Simulation summary

Q: What does r2SCAN+rVV10 give for BiThTe (P4/nmm)?
A: The atomic volume is 31.1 A^3/atom.

Q: What does r2SCAN+U give for NiPdPuO6 (P-31c)?
A: The atomic volume is 11.5 A^3/atom.

Q: What does DFT (r2SCAN) give for Sc2VGaN (No. 123)?
A: The atomic volume is 15.4 A^3/atom.

Task: estimate the DFT (r2SCAN) result for RaCuScS3 (No. 63).
Answer: atomic volume 22.2 A^3/atom